First-principles data

Formula  Space group  Functional  Result
Sr3Ga2SnGe  Imm2  r²SCAN  conventional cell volume (14 atoms) 409.6 Å³
AgCr(SO4)2  C2/m  r²SCAN  conventional cell volume (24 atoms) 298.8 Å³; volume per atom 12.45 Å³
ReIrGa₂Al₂  F222  r²SCAN  conventional cell volume 340.6 Å³; number of formula units Z 4
YRhGe2  Pnma  r²SCAN  conventional cell volume (16 atoms) 288.5 Å³; volume per atom 18.03 Å³
AuAgIn  F4̄3m  PBEsol  conventional cell volume (Z = 4) 258.5 Å³; volume per atom 21.54 Å³
PH₂F₃  Cm  r²SCAN+D4  conventional cell volume (36 atoms) 439.9 Å³; volume per atom 12.22 Å³
TiCoSn  F-43m  r²SCAN  conventional cell volume 209.0 Å³; number of formula units Z 4; volume per atom 17.42 Å³
CuZr₂MoN₄  P321  r²SCAN  conventional cell volume 923.0 Å³; number of formula units Z 9; volume per atom 12.82 Å³